Calculated properties

[r²SCAN] C2 Mo3 Si1 (P63/mmc): mass per unit volume = 7.92 g/cm3, decomposition energy (negative if stable) = 244 meV per atom, cohesive energy (E_coh) = 6.14 eV atom⁻¹, Fermi-level density of states = 0.50 per eV per atom
[r²SCAN] Co4 Rh1 Sc5 (P4/mmm): Fermi-level density of states = 0.28 per eV per atom